| compound | symmetry | case | method | result |
|---|---|---|---|---|
| Y2Se2Te | Immm, No. 71 | - | PBEsol | frequency of the lowest Γ-point optical mode (negative values denote imaginary frequencies) 35.71 1/cm; average ε∞ 8.221; average linear thermal expansion coefficient at 300 K 8.460 ppm/°C; heat-capacity-weighted average of the mode Grüneisen parameters at 300 K 0.741; Cp (300 K) 120.95 J/(mol K); S at 298.15 K 206.50 J/(mol K) |
| ZnAu5Mn | P4/mmm, No. 123 | - | r²SCAN | E_hull 48 meV/atom; atomization energy per atom 3.28 eV per atom; density of states at the Fermi level 0.30 per eV per atom; γ_bare 4.97 mJ/(mol K²); density 14.92 g cm⁻³; formation enthalpy with spin-orbit coupling -0.171 eV per atom |
| Sn4AuNi | P4/mmm, No. 123 | (101)-oriented surface, 3.7 Å thick film | PBEsol+DMFT | γ 7.656 mJ/(mol K²) |
| In2Zn4Zr3 | C2/m, No. 12 | - | r²SCAN | atomization energy per atom 3.44 eV per atom; density of states at the Fermi level 0.42 per eV per atom; γ_bare 8.82 mJ/(mol K²); density 7.56 g cm⁻³ |